First-principles data

Q: What does DFT (r2SCAN) give for orthorhombic Sc5Ru6Sn (#65)?
A: The average volume per atom is 16.3 Å³/atom.